According to DFT (r2SCAN), CaNb2Ru3 [P4/mmm] has a superconducting transition temperature for μ* = 0.10 of 0.00 K and a superconducting transition temperature for μ* = 0.16 of 0.00 K.